DFT results

compound; symmetry; case; theory; remark; result
In3Ga3Sb2P4; Cm; +1.6% biaxial strain in the (001) plane; CHGNet 0.3.0+D3(BJ) (machine-learned potential); -; minimum optical phonon frequency ω_min at the Γ point (imaginary modes negative) 15.52 cm⁻¹
Pb2TiO(SeO3)2ClF; P2_1, no. 4; -; r²SCAN; -; bulk modulus B0 42 GPa
Ag2HgSnTe2S2; C2, no. 5; -; HSE06; -; theoretical band gap Eg 0.83 eV
Ba2Cu2Cd2S5; C2/m, no. 12; -1% uniaxial strain parallel to [001]; r²SCAN; -; total (electronic + ionic) dielectric constant 14.4
CaMg2Se3; Immm; -; r²SCAN; -; "frequency of the highest phonon mode 309 cm⁻¹; maximum longitudinal phonon frequency at the Gamma point 304 cm⁻¹; first moment of the normalized phonon density of states 158 cm⁻¹; ΘD from the first moment of the phonon DOS 302 K; largest phonon band gap 0 cm⁻¹; vibrational energy at 0 K 29.3 meV atom⁻¹"
BaHf(BO3)2; R-3c; Be on B's site, in the growth that favours it most; r2SCAN with HSE06 band edges; further charges may be stable; "defect formation energy of the +2 charge state for EF at the valence band edge 1.18 eV; defect formation energy of the +1 charge state for EF at the valence band edge 1.67 eV; defect formation energy of the 0 charge state for EF at the valence band edge 2.07 eV; defect formation energy of the -1 charge state for EF at the valence band edge 3.42 eV"
Mn5PdS8; F-43m; -; r²SCAN; -; "mean Mn Bader volume 10.5 Å3; mean Pd Bader volume 20.2 Å3; mean S Bader volume 22.8 Å3"
Th5AsS4; Immm, no. 71; -; r²SCAN; -; average volume per atom 24.2 Å³ per atom
Y2S6O21; P-1; -; r²SCAN; -; "electron effective mass at 16° from the normal to the ac plane 2.3 m_0; me* at 15° from a 3.3 m_0"
P4/nmm NaMgAs(101) on I4/mmm Ba2ZnN2(101); -; -; r2SCAN+rVV10; -; "work of separation 1.05 J m-2; minimum interfacial distance 2.02 angstrom; interface dipole potential step ΔV 2.27 eV"
BaSrCa2P2O; I4mm, no. 107; -1% uniaxial strain parallel to [001]; MACE-MPA-0 (machine-learned potential); -; minimum optical phonon frequency ω_min at the Γ point (imaginary modes negative) 76.51 cm⁻¹
Rh3AuGa2; P4/mmm, no. 123; -; r²SCAN; -; "gallium 4p occupation number per atom 2.0; band center ε_4p − EF of occupied Ga states -4.32 eV"
Mo5Ge3; I4/mcm, no. 140; -; r²SCAN; -; "modulus of elasticity in shear 106 GPa; Young's modulus of elasticity 276 GPa"
Ba3Al2P4; C2/c, no. 15; -; r2SCAN+rVV10; -; "F_vib(50 K) 36 meV atom⁻¹; F_vib(100 K) 31 meV atom⁻¹; F_vib(200 K) 13 meV atom⁻¹; F_vib(298 K) -17 meV atom⁻¹; F_vib(600 K) -147 meV atom⁻¹; F_vib(1000 K) -380 meV atom⁻¹"
MnPuI6; P-31m, no. 162; -; HSE06; -; "maximum absolute local magnetic moment on Mn (atomic-sphere integration) 4.58 μ_B; maximum absolute local magnetic moment on Pu (atomic-sphere integration) 4.41 μ_B"
La4ON2; R-3m, no. 166; -; r2SCAN+rVV10; -; "d ln μ/d ln V of the magnetic moment μ 6.60; bulk modulus 59.7 GPa"